Calculated properties

At the r²SCAN+U level, Cs2KPuBr5 (Cmc2_1, orthorhombic) shows an energy above hull of 32 meV/atom and a density of 4.11 g/cm³. At the r2SCAN level, Pb3PoO4Br2 (Amm2, orthorhombic) shows an energy above hull of 0.0 meV/atom, a cohesive energy of 3.71 eV/atom, a density of 8.29 g/cm³ and a formation energy with spin-orbit coupling of -1.102 eV/atom. At the r2SCAN level, FeCr2S4 (C2/m) shows an energy above hull of 30 meV/atom, a cohesive energy of 4.25 eV/atom and a density of 4.06 g/cm³. When FeCr2S4 (daubréelite, Fd-3m) is measured, the density is 3.81 g/cm³ (measured density, natural mineral). At the r2SCAN level, YbCmO4 (R-3m) (remark: Two compounds that might be among its lowest competing phases, YbCmO3 (structure by analogy, space group C2, with 40 atoms in its primitive cell) and Yb6Cm3O17 (structure by analogy, space group C2, with 26 atoms in its primitive cell), went uncalculated, so the energy above the hull may be too low) shows an energy above hull of 64 meV/atom. At the r²SCAN+rVV10 level, Li2Y2USe6 (C2/m, monoclinic) shows an energy above hull of 27 meV/atom, a cohesive energy of 4.92 eV/atom, a density of 5.42 g/cm³ and a formation energy with spin-orbit coupling of -1.815 eV/atom. According to r2SCAN, Bi2InO4Cl (P4/mmm) has an energy above hull of 8 meV/atom, a cohesive energy of 3.97 eV/atom, a density of 8.10 g/cm³ and a formation energy with spin-orbit coupling of -1.409 eV/atom. At the r2SCAN level, Rb2W3O9(TeO3) (P31c) shows an energy above hull of 0.0 meV/atom, a cohesive energy of 5.60 eV/atom, a density of 6.11 g/cm³ and a formation energy with spin-orbit coupling of -2.159 eV/atom. At the r²SCAN+rVV10 level, CsTlHg2Cl6 (C2/c, monoclinic) shows an energy above hull of 67 meV/atom, a cohesive energy of 2.44 eV/atom, a density of 5.02 g/cm³ and a formation energy with spin-orbit coupling of -1.175 eV/atom.